Computed values

Compound & Symmetry & Method & Self-consistent anisotropy constant K in r2SCAN [MJ/m³] & Self-consistent anisotropy energy per magnetic atom in r2SCAN [meV] \\
\hline
D019 Fe$_3$Ge & P6$_3$/mmc & r2SCAN with spin-orbit coupling, self-consistent & -1.07 & -0.110 \\
CdMn2I6 & P-31m & r2SCAN with spin-orbit coupling, self-consistent & -0.14 & -0.138 \\